At the DFT-r2SCAN level, Ag$_{6}$Ga$_{2}$Sn intermetallic [C2/c] shows a plasma frequency of 5.07 eV, a Fermi-surface rms average of v$_{F}$ of 8.17 ×10⁵ m/s, a bulk resistivity × electron mean free path of 16.7 ×10⁻¹⁶ Ω m², a minimum plasma frequency of 4.36 eV, a maximum plasma frequency of 5.76 eV and a figure of merit ρλ along the optimal transport axis of 13.9 ×10⁻¹⁶ Ω m². At the r2SCAN+rVV10 level, CuPtS4 [C2/c] shows a plasma frequency of 0.51 eV, a Fermi-surface rms average of v$_{F}$ of 1.24 ×10⁵ m/s, a bulk resistivity × electron mean free path of 268 ×10⁻¹⁶ Ω m², a minimum plasma frequency of 0.21 eV, a maximum plasma frequency of 0.76 eV and a figure of merit ρλ along the optimal transport axis of 134 ×10⁻¹⁶ Ω m². According to DFT-r2SCAN, Ti$_{4}$Cu$_{3}$Zn$_{2}$ intermetallic [C2/m] has a plasma frequency of 2.61 eV, a Fermi-surface rms average of v$_{F}$ of 2.42 ×10⁵ m/s, a bulk resistivity × electron mean free path of 18.8 ×10⁻¹⁶ Ω m², a minimum plasma frequency of 2.12 eV, a maximum plasma frequency of 3.04 eV and a figure of merit ρλ along the optimal transport axis of 13.7 ×10⁻¹⁶ Ω m². At the DFT-r2SCAN level, Sc$_{2}$Pd$_{9}$In intermetallic [P4/mmm] shows a plasma frequency of 3.85 eV, a Fermi-surface rms average of v$_{F}$ of 3.86 ×10⁵ m/s, a bulk resistivity × electron mean free path of 15.1 ×10⁻¹⁶ Ω m², a minimum plasma frequency of 2.74 eV, a maximum plasma frequency of 4.30 eV and a figure of merit ρλ along the optimal transport axis of 12.7 ×10⁻¹⁶ Ω m². According to DFT-r2SCAN, Pd$_{3}$InSn$_{2}$ intermetallic [P2$_{1}$/m] has a plasma frequency of 5.66 eV, a Fermi-surface rms average of v$_{F}$ of 9.48 ×10⁵ m/s, a bulk resistivity × electron mean free path of 15.3 ×10⁻¹⁶ Ω m², a minimum plasma frequency of 3.23 eV, a maximum plasma frequency of 7.01 eV and a figure of merit ρλ along the optimal transport axis of 10.1 ×10⁻¹⁶ Ω m². According to r2SCAN+rVV10, NiGaTe$_{2}$ (nickel gallium telluride) [I$\bar{4}$2d] has a plasma frequency of 3.10 eV, a Fermi-surface rms average of v$_{F}$ of 4.18 ×10⁵ m/s, a bulk resistivity × electron mean free path of 23.4 ×10⁻¹⁶ Ω m², a minimum plasma frequency of 2.99 eV, a maximum plasma frequency of 3.30 eV and a figure of merit ρλ along the optimal transport axis of 20.5 ×10⁻¹⁶ Ω m². At the DFT-r2SCAN level, La$_{8}$RuRh$_{3}$ intermetallic [C222] shows a plasma frequency of 2.56 eV, a Fermi-surface rms average of v$_{F}$ of 3.15 ×10⁵ m/s, a bulk resistivity × electron mean free path of 25.7 ×10⁻¹⁶ Ω m², a minimum plasma frequency of 2.11 eV, a maximum plasma frequency of 2.96 eV and a figure of merit ρλ along the optimal transport axis of 21.0 ×10⁻¹⁶ Ω m². According to DFT-r2SCAN, Cs$_{2}$AcU$_{3}$O$_{12}$ (cesium actinium uranium oxide) [R$\bar{3}$m] has a plasma frequency of 0.56 eV, a Fermi-surface rms average of v$_{F}$ of 0.64 ×10⁵ m/s, a bulk resistivity × electron mean free path of 109 ×10⁻¹⁶ Ω m², a minimum plasma frequency of 0.50 eV, a maximum plasma frequency of 0.66 eV and a figure of merit ρλ along the optimal transport axis of 77.3 ×10⁻¹⁶ Ω m².